First-principles data

| Crystal | Symmetry | System | Method | Remark | Result |
|---|---|---|---|---|---|
| vacancy-ordered double perovskite Cs2PtI6 | - | electrons | r2SCAN with spin–orbit coupling | The undoped crystal's own electrons and holes change the coefficient by 10 μV/K or more up to 10¹⁸ per cm³ at 600 K and up to 10¹⁹ at 900 K, and the second set's often at heavier doping and lower temperature too. Those values hang on the gap, and on giving electrons and holes the same relaxation time. r2SCAN usually makes a gap too narrow. HSE06 gives these bands a gap of 1.04 eV | 300 K Seebeck coefficient when doped to 1e+18 carriers per cubic centimeter -465 μV K⁻¹; 300 K Seebeck coefficient when doped to 1e+19 carriers per cubic centimeter -270 μV K⁻¹; 300 K Seebeck coefficient when doped to 1e+20 carriers per cubic centimeter -105 μV K⁻¹; 300 K Seebeck coefficient when doped to 1e+21 carriers per cubic centimeter -24 μV K⁻¹ |
| Rb2C2O4 | Pbam | holes | r2SCAN with spin–orbit coupling | The holes are so heavy that they may hop rather than move in bands, which the calculation assumes | 300 K Seebeck coefficient when doped to 1e+18 carriers per cubic centimeter 750 μV K⁻¹; 300 K Seebeck coefficient when doped to 1e+19 carriers per cubic centimeter 552 μV K⁻¹; 300 K Seebeck coefficient when doped to 1e+20 carriers per cubic centimeter 354 μV K⁻¹; 300 K Seebeck coefficient when doped to 1e+21 carriers per cubic centimeter 164 μV K⁻¹ |
| monoclinic K2SnCl6 | - | holes | HSE06 with spin–orbit coupling | - | 300 K Seebeck coefficient when doped to 1e+18 carriers per cubic centimeter 733 μV K⁻¹; 300 K Seebeck coefficient when doped to 1e+19 carriers per cubic centimeter 534 μV K⁻¹; 300 K Seebeck coefficient when doped to 1e+20 carriers per cubic centimeter 337 μV K⁻¹; 300 K Seebeck coefficient when doped to 1e+21 carriers per cubic centimeter 146 μV K⁻¹ |
| ordered Mg0.2Cd0.8Te | No. 119 | holes | r2SCAN with spin–orbit coupling | - | 300 K Seebeck coefficient when doped to 1e+18 carriers per cubic centimeter 482 μV K⁻¹; 300 K Seebeck coefficient when doped to 1e+19 carriers per cubic centimeter 288 μV K⁻¹; 300 K Seebeck coefficient when doped to 1e+20 carriers per cubic centimeter 114 μV K⁻¹; 300 K Seebeck coefficient when doped to 1e+21 carriers per cubic centimeter 29 μV K⁻¹ |
| Ag3Sc(AsO4)2 | No. 12 | holes | HSE06 with spin–orbit coupling | The holes are so heavy that they may hop rather than move in bands, which the calculation assumes | 300 K Seebeck coefficient when doped to 1e+18 carriers per cubic centimeter 757 μV K⁻¹; 300 K Seebeck coefficient when doped to 1e+19 carriers per cubic centimeter 559 μV K⁻¹; 300 K Seebeck coefficient when doped to 1e+20 carriers per cubic centimeter 360 μV K⁻¹; 300 K Seebeck coefficient when doped to 1e+21 carriers per cubic centimeter 161 μV K⁻¹ |
| Ca2Nb2O7 | No. 12 | electrons | r2SCAN with spin–orbit coupling | - | 300 K Seebeck coefficient when doped to 1e+18 carriers per cubic centimeter -739 μV K⁻¹; 300 K Seebeck coefficient when doped to 1e+19 carriers per cubic centimeter -541 μV K⁻¹; 300 K Seebeck coefficient when doped to 1e+20 carriers per cubic centimeter -342 μV K⁻¹; 300 K Seebeck coefficient when doped to 1e+21 carriers per cubic centimeter -144 μV K⁻¹ |
| K3LiP2O7 | No. 20 | electrons | HSE06 with spin–orbit coupling | - | 300 K Seebeck coefficient when doped to 1e+18 carriers per cubic centimeter -408 μV K⁻¹; 300 K Seebeck coefficient when doped to 1e+19 carriers per cubic centimeter -216 μV K⁻¹; 300 K Seebeck coefficient when doped to 1e+20 carriers per cubic centimeter -70 μV K⁻¹ |
| arsenopyrite-type RuSbTe | No. 14 | holes | HSE06 with spin–orbit coupling | - | 300 K Seebeck coefficient when doped to 1e+18 carriers per cubic centimeter 493 μV K⁻¹; 300 K Seebeck coefficient when doped to 1e+19 carriers per cubic centimeter 299 μV K⁻¹; 300 K Seebeck coefficient when doped to 1e+20 carriers per cubic centimeter 135 μV K⁻¹; 300 K Seebeck coefficient when doped to 1e+21 carriers per cubic centimeter 64 μV K⁻¹ |
| TlClO4 | No. 62 | holes | HSE06 with spin–orbit coupling | - | 300 K Seebeck coefficient when doped to 1e+18 carriers per cubic centimeter 611 μV K⁻¹; 300 K Seebeck coefficient when doped to 1e+19 carriers per cubic centimeter 413 μV K⁻¹; 300 K Seebeck coefficient when doped to 1e+20 carriers per cubic centimeter 221 μV K⁻¹; 300 K Seebeck coefficient when doped to 1e+21 carriers per cubic centimeter 69 μV K⁻¹ |
| BiAuSeS | No. 160 | electrons | r2SCAN with spin–orbit coupling | The undoped crystal's own electrons and holes change the coefficient by 10 μV/K or more up to 10¹⁹ per cm³ at 600 K and up to 10¹⁹ at 900 K, and the second set's often at heavier doping and lower temperature too. Those values hang on the gap, and on giving electrons and holes the same relaxation time. r2SCAN usually makes a gap too narrow. HSE06 gives these bands a gap of 0.71 eV | 300 K Seebeck coefficient when doped to 1e+18 carriers per cubic centimeter -342 μV K⁻¹; 300 K Seebeck coefficient when doped to 1e+19 carriers per cubic centimeter -162 μV K⁻¹; 300 K Seebeck coefficient when doped to 1e+20 carriers per cubic centimeter -54 μV K⁻¹ |
| Rb2SnCl6 | No. 225 | holes | r2SCAN with spin–orbit coupling | - | 300 K Seebeck coefficient when doped to 1e+18 carriers per cubic centimeter 721 μV K⁻¹; 300 K Seebeck coefficient when doped to 1e+19 carriers per cubic centimeter 523 μV K⁻¹; 300 K Seebeck coefficient when doped to 1e+20 carriers per cubic centimeter 327 μV K⁻¹; 300 K Seebeck coefficient when doped to 1e+21 carriers per cubic centimeter 141 μV K⁻¹ |
| olivine-type LiMgPO4 | - | holes | HSE06 with spin–orbit coupling | - | 300 K Seebeck coefficient when doped to 1e+18 carriers per cubic centimeter 640 μV K⁻¹; 300 K Seebeck coefficient when doped to 1e+19 carriers per cubic centimeter 442 μV K⁻¹; 300 K Seebeck coefficient when doped to 1e+20 carriers per cubic centimeter 250 μV K⁻¹; 300 K Seebeck coefficient when doped to 1e+21 carriers per cubic centimeter 103 μV K⁻¹ |
| CaBe2As2 | No. 164 | holes | r2SCAN with spin–orbit coupling | The undoped crystal's own electrons and holes change the coefficient by 10 μV/K or more up to 10¹⁸ per cm³ at 900 K, and the second set's often at heavier doping and lower temperature too. Those values hang on the gap, and on giving electrons and holes the same relaxation time. r2SCAN usually makes a gap too narrow. HSE06 gives these bands a gap of 1.14 eV | 300 K Seebeck coefficient when doped to 1e+18 carriers per cubic centimeter 333 μV K⁻¹; 300 K Seebeck coefficient when doped to 1e+19 carriers per cubic centimeter 160 μV K⁻¹; 300 K Seebeck coefficient when doped to 1e+20 carriers per cubic centimeter 73 μV K⁻¹ |
| Ag2CdGeTe4 | I-4 | holes | r2SCAN with spin–orbit coupling | The undoped crystal's own electrons and holes change the coefficient by 10 μV/K or more up to 10¹⁸ per cm³ at 300 K, up to 10¹⁹ at 600 K and up to 10²⁰ at 900 K, and the second set's often at heavier doping and lower temperature too. Those values, of which some even have their sign reversed, hang on the gap, and on giving electrons and holes the same relaxation time. r2SCAN usually makes a gap too narrow. HSE06 gives these bands a gap of 0.61 eV | 300 K Seebeck coefficient when doped to 1e+18 carriers per cubic centimeter 414 μV K⁻¹; 300 K Seebeck coefficient when doped to 1e+19 carriers per cubic centimeter 246 μV K⁻¹; 300 K Seebeck coefficient when doped to 1e+20 carriers per cubic centimeter 102 μV K⁻¹; 300 K Seebeck coefficient when doped to 1e+21 carriers per cubic centimeter 33 μV K⁻¹ |
| LaVO4 | P4/nbm | holes | HSE06 with spin–orbit coupling | - | 300 K Seebeck coefficient when doped to 1e+18 carriers per cubic centimeter 765 μV K⁻¹; 300 K Seebeck coefficient when doped to 1e+19 carriers per cubic centimeter 566 μV K⁻¹; 300 K Seebeck coefficient when doped to 1e+20 carriers per cubic centimeter 370 μV K⁻¹; 300 K Seebeck coefficient when doped to 1e+21 carriers per cubic centimeter 181 μV K⁻¹ |
| AuNb(PO4)2 | C2/m | electrons | HSE06 with spin–orbit coupling | - | 300 K Seebeck coefficient when doped to 1e+18 carriers per cubic centimeter -571 μV K⁻¹; 300 K Seebeck coefficient when doped to 1e+19 carriers per cubic centimeter -373 μV K⁻¹; 300 K Seebeck coefficient when doped to 1e+20 carriers per cubic centimeter -181 μV K⁻¹; 300 K Seebeck coefficient when doped to 1e+21 carriers per cubic centimeter -79 μV K⁻¹ |
| PbSnTe2 | No. 160 | electrons | HSE06 with spin–orbit coupling | - | 300 K Seebeck coefficient when doped to 1e+18 carriers per cubic centimeter -310 μV K⁻¹; 300 K Seebeck coefficient when doped to 1e+19 carriers per cubic centimeter -268 μV K⁻¹; 300 K Seebeck coefficient when doped to 1e+20 carriers per cubic centimeter -103 μV K⁻¹; 300 K Seebeck coefficient when doped to 1e+21 carriers per cubic centimeter -28 μV K⁻¹ |
| MgGaAlSe4 | I-4 | electrons | r2SCAN with spin–orbit coupling | - | 300 K Seebeck coefficient when doped to 1e+18 carriers per cubic centimeter -318 μV K⁻¹; 300 K Seebeck coefficient when doped to 1e+19 carriers per cubic centimeter -140 μV K⁻¹; 300 K Seebeck coefficient when doped to 1e+20 carriers per cubic centimeter -56 μV K⁻¹; 300 K Seebeck coefficient when doped to 1e+21 carriers per cubic centimeter -34 μV K⁻¹ |
| Rb3ScCl6 | No. 225 | electrons | r2SCAN with spin–orbit coupling | - | 300 K Seebeck coefficient when doped to 1e+18 carriers per cubic centimeter -747 μV K⁻¹; 300 K Seebeck coefficient when doped to 1e+19 carriers per cubic centimeter -549 μV K⁻¹; 300 K Seebeck coefficient when doped to 1e+20 carriers per cubic centimeter -350 μV K⁻¹; 300 K Seebeck coefficient when doped to 1e+21 carriers per cubic centimeter -150 μV K⁻¹ |
| TmBi2O4I | No. 123 | electrons | HSE06 | - | 300 K Seebeck coefficient when doped to 1e+18 carriers per cubic centimeter -315 μV K⁻¹; 300 K Seebeck coefficient when doped to 1e+19 carriers per cubic centimeter -136 μV K⁻¹; 300 K Seebeck coefficient when doped to 1e+20 carriers per cubic centimeter -36 μV K⁻¹ |
| Zr2TiNi2Pd2As4 | No. 6 | holes | r2SCAN with spin–orbit coupling | The undoped crystal's own electrons and holes change the coefficient by 10 μV/K or more up to 10²⁰ per cm³ at 300 K, up to 10²¹ at 600 K and up to 10²¹ at 900 K, and the second set's often at heavier doping and lower temperature too. Those values, of which some even have their sign reversed, hang on the overlap, and on giving electrons and holes the same relaxation time. r2SCAN can close a real gap. HSE06 gives these bands no gap | 300 K Seebeck coefficient when doped to 1e+18 carriers per cubic centimeter -1 μV K⁻¹; 300 K Seebeck coefficient when doped to 1e+19 carriers per cubic centimeter 0 μV K⁻¹; 300 K Seebeck coefficient when doped to 1e+20 carriers per cubic centimeter 10 μV K⁻¹; 300 K Seebeck coefficient when doped to 1e+21 carriers per cubic centimeter 39 μV K⁻¹ |
| ordered Ga0.5Al0.5P | No. 160 | holes | r2SCAN with spin–orbit coupling | - | 300 K Seebeck coefficient when doped to 1e+18 carriers per cubic centimeter 545 μV K⁻¹; 300 K Seebeck coefficient when doped to 1e+19 carriers per cubic centimeter 350 μV K⁻¹; 300 K Seebeck coefficient when doped to 1e+20 carriers per cubic centimeter 176 μV K⁻¹; 300 K Seebeck coefficient when doped to 1e+21 carriers per cubic centimeter 53 μV K⁻¹ |
| KHgAs | No. 194 | electrons | HSE06 with spin–orbit coupling | - | 300 K Seebeck coefficient when doped to 1e+18 carriers per cubic centimeter -260 μV K⁻¹; 300 K Seebeck coefficient when doped to 1e+19 carriers per cubic centimeter -140 μV K⁻¹; 300 K Seebeck coefficient when doped to 1e+20 carriers per cubic centimeter -45 μV K⁻¹ |
| K2NaYF6 | No. 225 | holes | r2SCAN with spin–orbit coupling | The holes are so heavy that they may hop rather than move in bands, which the calculation assumes | 300 K Seebeck coefficient when doped to 1e+18 carriers per cubic centimeter 832 μV K⁻¹; 300 K Seebeck coefficient when doped to 1e+19 carriers per cubic centimeter 634 μV K⁻¹; 300 K Seebeck coefficient when doped to 1e+20 carriers per cubic centimeter 435 μV K⁻¹; 300 K Seebeck coefficient when doped to 1e+21 carriers per cubic centimeter 235 μV K⁻¹ |